| Compound | Space group | Theory | Result |
|---|---|---|---|
| As3Ga5N2 | #160 | DFT-r2SCAN | volume of the conventional unit cell (hexagonal axes) 538.0 Å³; number of formula units Z 3 |
| Cu2Ga2YZr | #187 | optB88-vdW | volume of the conventional unit cell (6 atoms) 107.9 Å³ |
| LiMo2O11P2 | #11 | r²SCAN+U | volume of the conventional unit cell 805.1 Å³; number of atoms in the cell 64; volume per atom 12.58 Å³ |
| PbSe2Sr | #123 | DFT-PBEsol | volume of the conventional unit cell 116.1 Å³; number of atoms in the cell 4 |
| AsB4P2Sb | #38 | DFT-r2SCAN | volume of the conventional unit cell 218.6 Å³; number of atoms in the cell 16 |
| GdK2Nb2O8Rb | #164 | DFT-r2SCAN | volume of the conventional unit cell 254.2 Å³; number of atoms in the cell 14; volume per atom 18.16 Å³ |
| Co7Ta | #225 | EAM (force field) | volume of the conventional unit cell (Z = 4) 380.5 Å³ |
| ScAl | P4/mmm | DFT-r2SCAN | volume of the conventional unit cell (Z = 1) 38.72 Å³ |
| HfPtS2 | #166 | SOGGA | volume of the conventional unit cell (hexagonal axes) 223.2 Å³; number of atoms in the cell 12; volume per atom 18.60 Å³ |
| MgSO4 | I-4 | DFT-HSE06 | volume of the conventional unit cell 212.5 Å³; number of formula units Z 2 |
| NiSi2Ti | #123 | revPBE | volume of the conventional unit cell 52.30 Å³; number of atoms in the cell 4; volume per atom 13.08 Å³ |
| P2Pd2Ta | #164 | HSEsol | volume of the conventional unit cell 76.22 Å³; number of formula units Z 1 |
| Ni2Si2Zr | #139 | DFT-PBEsol | volume of the conventional unit cell 134.1 Å³; number of formula units Z 2 |
| O2W | #225 | DFT-HSE06 | volume of the conventional unit cell (12 atoms) 116.3 Å³ |
| Rb3KNp2Te6 | C2/m | r²SCAN+rVV10 | volume of the conventional unit cell (24 atoms) 950.4 Å³ |
| B2FeMo | #109 | SevenNet-0 (machine-learned potential) | volume of the conventional unit cell (Z = 4) 151.1 Å³ |
| Ga6N2P3As | P3m1 | r²SCAN+rVV10+SOC | volume of the conventional unit cell 208.9 Å³; number of atoms in the cell 12 |
| Pd2SbZr | #194 | DFT-PBEsol | volume of the conventional unit cell 146.0 Å³; number of atoms in the cell 8; volume per atom 18.25 Å³ |
| AgIn2KSe4 | #82 | MACE-MPA-0 (machine-learned potential) | volume of the conventional unit cell (16 atoms) 512.5 Å³ |
| K2Se3 | #36 | r²SCAN+rVV10 | volume of the conventional unit cell (Z = 4) 596.8 Å³ |
| GeNa2O6U | #11 | r²SCAN+rVV10 | volume of the conventional unit cell (Z = 2) 292.4 Å³ |
| NbNS | P21/c | DFT-r2SCAN | volume of the conventional unit cell (12 atoms) 167.9 Å³; volume per atom 13.99 Å³ |
| Fe2NiPt | #12 | DFT-PBE | volume of the conventional unit cell (Z = 2) 102.2 Å³ |
| Cr3Sn | #223 | DFT (LDA) | volume of the conventional unit cell (Z = 2) 103.0 Å³ |
| Au3Ga4IrY2 | #115 | DFT-r2SCAN | volume of the conventional unit cell (Z = 1) 189.1 Å³ |
| MgSc2Hf | Cmmm | vdW-DF-C09 | volume of the conventional unit cell (Z = 2) 180.5 Å³ |
| CuRb2Sb4Zn3 | #132 | r²SCAN+rVV10 | volume of the conventional unit cell (Z = 2) 544.4 Å³; volume per atom 27.22 Å³ |
| BaH6NaSc | #216 | DFT-r2SCAN | volume of the conventional unit cell 546.8 Å³; number of atoms in the cell 36; volume per atom 15.19 Å³ |
| PdO2F5 | P1 | r²SCAN+D3(BJ) | volume of the conventional unit cell (Z = 1) 97.90 Å³; volume per atom 12.24 Å³ |
| ordered In0.25Ga0.5Al0.25P | #25 | DFT-r2SCAN | volume of the conventional unit cell (8 atoms) 172.8 Å³ |
| Cl6Rb2ScTl | #225 | DFT-PBEsol | volume of the conventional unit cell (Z = 4) 1283 Å³ |
| Nb3W5 | #119 | BEEF-vdW | volume of the conventional unit cell (Z = 2) 268.6 Å³ |